DFT results

According to PET-OMat-S (machine-learned potential), Pb3S2Se in C2/c has a softest optical mode frequency at q = 0 (negative if unstable) of 14.29 cm-1.
At the PET-OMat-S (machine-learned potential) level, VFeSb in P63/mmc shows a softest optical mode frequency at q = 0 (negative if unstable) of -37.55 cm-1.
According to r²SCAN, InB3N4 in Cm has a softest optical mode frequency at q = 0 (negative if unstable) of 158.5 cm-1.
At the PBEsol level, Mg3CdO4 in Pmmm (+1.5% uniaxial deformation along [100]) shows a softest optical mode frequency at q = 0 (negative if unstable) of 109.7 cm-1, a direction-averaged optical dielectric constant of 3.991 and a long-wavelength index of refraction (isotropic average) of 1.998.
At the PBEsol level, Cs2Na3AgF6 in C2 shows a softest optical mode frequency at q = 0 (negative if unstable) of 46.89 cm-1, a direction-averaged optical dielectric constant of 2.387 and a long-wavelength index of refraction (isotropic average) of 1.545.
According to r²SCAN, HfGe2 in Cmcm has a softest optical mode frequency at q = 0 (negative if unstable) of 77.55 cm-1.
According to non-SCC DFTB (tight binding), c-BN ([110]–[001] shear strain: +2.25%) has a softest optical mode frequency at q = 0 (negative if unstable) of 820.9 cm-1.
At the PBEsol level, InGa6N4Sb3 in Cm shows a softest optical mode frequency at q = 0 (negative if unstable) of 34.59 cm-1.
According to r²SCAN, Cs2KRbAu4Se4 in Imm2 (-1% uniaxial deformation along [100]) has a softest optical mode frequency at q = 0 (negative if unstable) of 10.51 cm-1, a direction-averaged optical dielectric constant of 4.373 and a long-wavelength index of refraction (isotropic average) of 2.091.
According to PBEsol, K3NaMoWO8 in P3m1 (+1% uniaxial deformation along [11-20]) (remark: doubtful: the cells may differ in a second way, such as a distortion that only some of them made, so their differences needn't come from the stated change) has a softest optical mode frequency at q = 0 (negative if unstable) of -26.90 cm-1.
According to PBEsol, BaLaAgS3 in Cmcm (-1.5% uniaxial strain along [001]) has a softest optical mode frequency at q = 0 (negative if unstable) of 49.34 cm-1.
According to r²SCAN, TiRuRhGe in F-43m has a softest optical mode frequency at q = 0 (negative if unstable) of 96.30 cm-1.